Al2CrGe (I4/mmm) was studied in PBEsol, where its net moment equals 0.00 μB per formula unit. Within SCAN+rVV10, HI2Nd (P63/mmc) (remark: another spin order may be lower) is found to have a net moment of 3.0 μB per formula unit. BiVO4 (bismuth vanadate) (Ama2) was studied in PBE, where its net moment equals 0.00 μB per formula unit. CsFe4As4 (Cmmm) was studied in r²SCAN, where its net moment equals 0.00 μB per formula unit. Within r²SCAN+rVV10, MgO (Fm-3m) is found to have a net moment of 0.00 μB per formula unit. Within r²SCAN, Fe2InZr (P4/mmm) (remark: doubtful: it relaxed to a cell whose proportions differ from the given one's by over 8%; another spin order may be lower) is found to have a net moment of 4.37 μB per formula unit. Co4Ni3Pt3 (Cmmm) was studied in HSE06 (remark: another spin order may be lower), where its net moment equals 11.97 μB per formula unit. Within r²SCAN, Co3InSn2 (P-6m2) is found to have a net moment of 0.00 μB per formula unit. Within r²SCAN, LaPd2Ti4 (Pmmn) is found to have a net moment of 0.00 μB per formula unit. Ba2NiO6Te (R-3m) was studied in r²SCAN, where its net moment equals 0.00 μB per formula unit. Within r²SCAN, NaPb2S4Sb (Cm) is found to have a net moment of 0.00 μB per formula unit. AlCeSi2 (P-3m1) was studied in r²SCAN, where its net moment equals 1.0 μB per formula unit. Sc2AgHg (Fm-3m) was studied in r²SCAN, where its net moment equals 0.00 μB per formula unit. beta-titanium trichloride (P63/mcm) was studied in r²SCAN+U+rVV10, where its net moment equals 0.00 μB per formula unit. Within HSE06, FeLuSi (I4/mmm) (remark: doubtful: it relaxed to a cell whose proportions differ from the given one's by over 8%; another spin order may be lower) is found to have a net moment of 3.40 μB per formula unit. Within r²SCAN+rVV10, Ho4Sb3 (I-43d) (remark: 4f moments left out) is found to have a net moment of 0.00 μB per formula unit.